DFT results

formula  space group  method  mean separation ⟨d⟩ between barium and its 12 closest neighbors [Å]  mean separation ⟨d⟩ between strontium and its 12 closest neighbors [Å]
BaSr3Li3AgAs4  Cm, #8  GGA-PBEsol  3.377  3.295